Simulation summary

Ba2Tb2Co4O11 (P2) by r2SCAN+U → energy above hull 63 meV/atom, states at Fermi level 0.08 per eV per atom, unenhanced Sommerfeld coefficient 3.6 mJ/(mol K²), density 7.32 g/cm³, net moment without 4f moments 1.19 μB per formula unit
Pt2NiGe (P4/mmm) by r2SCAN meta-GGA → energy above hull 61 meV/atom, cohesive energy 5.24 eV/atom, states at Fermi level 0.25 per eV per atom, unenhanced Sommerfeld coefficient 2.40 mJ/(mol K²), density 15.61 g/cm³, formation energy with spin-orbit coupling -0.250 eV/atom
Co3Pt (I4/mmm) by r2SCAN meta-GGA → energy above hull 45 meV/atom, cohesive energy 5.04 eV/atom, states at Fermi level 0.86 per eV per atom, unenhanced Sommerfeld coefficient 8.12 mJ/(mol K²), density 12.71 g/cm³, formation energy with spin-orbit coupling -0.068 eV/atom
Sc6CoAl3 (P21/m) by r2SCAN meta-GGA → energy above hull 51 meV/atom, cohesive energy 4.32 eV/atom, states at Fermi level 0.65 per eV per atom, unenhanced Sommerfeld coefficient 15.4 mJ/(mol K²), density 3.45 g/cm³
CaLa4Zn5 (P4/mmm) by r2SCAN meta-GGA → energy above hull 13 meV/atom, cohesive energy 2.83 eV/atom, states at Fermi level 0.77 per eV per atom, unenhanced Sommerfeld coefficient 18.1 mJ/(mol K²), density 5.87 g/cm³
FePt5 (Cmmm) by r2SCAN meta-GGA → energy above hull 0.0 meV/atom, cohesive energy 5.73 eV/atom, states at Fermi level 0.71 per eV per atom, unenhanced Sommerfeld coefficient 10.08 mJ/(mol K²), density 19.16 g/cm³, formation energy with spin-orbit coupling -0.206 eV/atom
CaInBi (Cmcm) by r2SCAN+rVV10 → energy above hull 0.0 meV/atom, cohesive energy 3.13 eV/atom, states at Fermi level 0.06 per eV per atom, unenhanced Sommerfeld coefficient 0.42 mJ/(mol K²), density 6.27 g/cm³, formation energy with spin-orbit coupling -0.653 eV/atom
Gd3IrGa2AlGe2 (Amm2) by r2SCAN meta-GGA → energy above hull 9 meV/atom, cohesive energy 4.91 eV/atom, states at Fermi level 0.23 per eV per atom, unenhanced Sommerfeld coefficient 4.77 mJ/(mol K²), density 8.99 g/cm³, formation energy with spin-orbit coupling -0.884 eV/atom